Calculated properties

formula & space group & functional & result \\
\hline
orthorhombic strontium plumbate & Pnma & DFT-r2SCAN & volume of the conventional unit cell (20 atoms) 295.2 Å³ \\
tetragonal intermetallic CdYSn$_2$ & P4/mmm & DFT-HSE06 & volume of the unit cell 98.97 Å³; number of atoms in the cell 4 \\
orthorhombic thallium iodide (TlI) & Cmcm & optB88-vdW & cell volume 317.6 Å³; number of formula units Z 4 \\
rhombohedral Pb$_4$SeTe$_3$ & R3m & DFT-PBE & unit cell volume (hexagonal axes) 1088 Å³; number of formula units Z 3 \\
orthorhombic hafnium zirconium nickel silicide HfZrNi$_4$Si$_4$ & Cmmm & PET-OMAD-S (machine-learned potential) & unit-cell volume (20 atoms) 266.8 Å³ \\
rhombohedral zinc titanium molybdenum oxide ZnTiMoO$_6$ & R3 & r2SCANh & unit cell volume (hexagonal axes, 54 atoms) 608.0 Å³ \\
MgSiP2 & Pna21 & DFT-PBE & volume of the conventional unit cell (16 atoms) 341.3 Å³ \\
LuHgSn & F-43m & rSCAN & unit cell volume (12 atoms) 320.2 Å³ \\
triclinic Ag$_4$Mg$_2$Ge$_2$Te$_5$S$_3$ & P1 & PET-MAD-S 1.6+D3(BJ) (machine-learned potential) & unit cell volume (16 atoms) 435.0 Å³ \\
rhombohedral tungsten disulfide & - & r2SCAN+D3(BJ) & unit-cell volume (hexagonal axes, Z = 3) 161.7 Å³ \\
cubic iron indium phosphide FeIn$_{15}$P$_{16}$ & I-43m & r2SCAN+rVV10 & cell volume (64 atoms) 1604 Å³ \\
Zn2Si & Fm-3m & DFT-r2SCAN & volume of the unit cell (Z = 4) 199.0 Å³ \\
orthorhombic BeMg$_2$ZnSeTe$_3$ & Amm2 & DFT-PBEsol & volume of the conventional unit cell (Z = 2) 436.9 Å³; volume per atom 27.30 Å³ \\
half-Heusler yttrium platinum bismuthide & - & DFT-PBE & unit-cell volume 307.0 Å³; number of atoms in the cell 12 \\
monoclinic Mg$_2$Sc$_2$Ti$_5$V$_6$N$_{15}$ & C2/m & DFT-r2SCAN & conventional cell volume (Z = 2) 573.6 Å³ \\
orthorhombic Pb$_6$C$_5$Ge & Pmm2 & PET-OMAD-S (machine-learned potential) & unit cell volume (12 atoms) 240.9 Å³ \\
hexagonal lead sulfide (PbS) & P6$_3$/mmc & DFT-PBEsol & unit-cell volume 128.4 Å³; number of atoms in the cell 4 \\
cubic Cr$_4$SiS$_8$ & F-43m & DFT-r2SCAN & volume of the unit cell 959.4 Å³; number of formula units Z 4 \\
rhombohedral SnPb$_4$STe$_4$ & R3m & rev-vdW-DF2 & unit cell volume (hexagonal axes, 30 atoms) 969.9 Å³ \\
Sr3Mn2Sc2As2O5 & I4/mmm & DFT-HSE06 & cell volume (28 atoms) 469.8 Å³ \\
Cs4CdHgTe4 & I222 & DFT-PBEsol & unit cell volume 887.1 Å³; number of formula units Z 2; volume per atom 44.35 Å³ \\
monoclinic zirconium tantalum tin sulfide ZrTaSn$_2$S$_8$ & C2/m & DFT-PBEsol & conventional cell volume 550.9 Å³; number of atoms in the cell 24 \\
cubic intermetallic NbAg$_3$ & Fm-3m & DFT-r2SCAN & unit cell volume (16 atoms) 276.5 Å³ \\
SrAs2S4 & P1 & PET-OMAD-S (machine-learned potential) & cell volume 175.3 Å³; number of formula units Z 1 \\